According to HSE06 + SOC, hole transport in WCu2Te4 in I-42m has a Seebeck coefficient at 600 K (doping 1e+18 per cm³) of 570 μV/K, a Seebeck coefficient at 600 K (doping 1e+19 per cm³) of 373 μV/K, a Seebeck coefficient at 600 K (doping 1e+20 per cm³) of 192 μV/K and a Seebeck coefficient at 600 K (doping 1e+21 per cm³) of 70 μV/K.

At the r²SCAN + SOC level, holes in BaI2 in P-62m shows a Seebeck coefficient at 600 K (doping 1e+18 per cm³) of 689 μV/K, a Seebeck coefficient at 600 K (doping 1e+19 per cm³) of 491 μV/K, a Seebeck coefficient at 600 K (doping 1e+20 per cm³) of 294 μV/K and a Seebeck coefficient at 600 K (doping 1e+21 per cm³) of 107 μV/K.

According to HSE06 + SOC, holes in ZnIn2TeS3 in P1 has a Seebeck coefficient at 600 K (doping 1e+18 per cm³) of 594 μV/K, a Seebeck coefficient at 600 K (doping 1e+19 per cm³) of 398 μV/K, a Seebeck coefficient at 600 K (doping 1e+20 per cm³) of 220 μV/K and a Seebeck coefficient at 600 K (doping 1e+21 per cm³) of 95 μV/K.

At the r²SCAN + SOC level, hole transport in AuRbI3 in C2/m (remark: The undoped crystal's own electrons and holes change the coefficient by 10 μV/K or more up to 10¹⁹ per cm³ at 600 K and up to 10²⁰ at 900 K, and the second set's often at heavier doping and lower temperature too. Those values, of which some even have their sign reversed, hang on the gap, and on giving electrons and holes the same relaxation time. r2SCAN usually makes a gap too narrow. HSE06 gives these bands a gap of 0.79 eV) shows a Seebeck coefficient at 600 K (doping 1e+18 per cm³) of 87 μV/K, a Seebeck coefficient at 600 K (doping 1e+19 per cm³) of 412 μV/K, a Seebeck coefficient at 600 K (doping 1e+20 per cm³) of 238 μV/K and a Seebeck coefficient at 600 K (doping 1e+21 per cm³) of 69 μV/K.

At the HSE06 + SOC level, electrons in the conduction band of In3SbS6 in P2_1/m shows a Seebeck coefficient at 600 K (doping 1e+18 per cm³) of -622 μV/K, a Seebeck coefficient at 600 K (doping 1e+19 per cm³) of -424 μV/K, a Seebeck coefficient at 600 K (doping 1e+20 per cm³) of -231 μV/K and a Seebeck coefficient at 600 K (doping 1e+21 per cm³) of -86 μV/K.

At the HSE06 + SOC level, electrons in the conduction band of WCa2O5 in C2 shows a Seebeck coefficient at 600 K (doping 1e+18 per cm³) of -738 μV/K, a Seebeck coefficient at 600 K (doping 1e+19 per cm³) of -539 μV/K, a Seebeck coefficient at 600 K (doping 1e+20 per cm³) of -342 μV/K and a Seebeck coefficient at 600 K (doping 1e+21 per cm³) of -154 μV/K.

At the r²SCAN + SOC level, electrons in the conduction band of ordered CaSe0.75S0.25 in P4/mmm shows a Seebeck coefficient at 600 K (doping 1e+18 per cm³) of -587 μV/K, a Seebeck coefficient at 600 K (doping 1e+19 per cm³) of -389 μV/K, a Seebeck coefficient at 600 K (doping 1e+20 per cm³) of -200 μV/K and a Seebeck coefficient at 600 K (doping 1e+21 per cm³) of -64 μV/K.

According to r²SCAN + SOC, electrons in CsHSeO4 in P21/c has a Seebeck coefficient at 600 K (doping 1e+18 per cm³) of -518 μV/K, a Seebeck coefficient at 600 K (doping 1e+19 per cm³) of -321 μV/K and a Seebeck coefficient at 600 K (doping 1e+20 per cm³) of -143 μV/K.